Simulation summary

Crystal & Symmetry & Method & Remark & Result \\
\hline
tetragonal Mn$_3$Ge & - & GGA-PBEsol & not the ground state & conventional cell volume (Z = 2) 92.08 Å³ \\
orthorhombic RuB$_2$ & - & r²SCAN & - & unit cell volume (6 atoms) 53.78 Å³; volume per atom 8.963 Å³ \\
monoclinic GaScAlN$_2$P & No. 8 & r²SCAN & - & cell volume (24 atoms) 361.4 Å³; volume per atom 15.06 Å³ \\
tetragonal Lu$_2$NBi & No. 129 & MACE-MPA-0 (machine-learned potential) & - & cell volume (8 atoms) 176.6 Å³ \\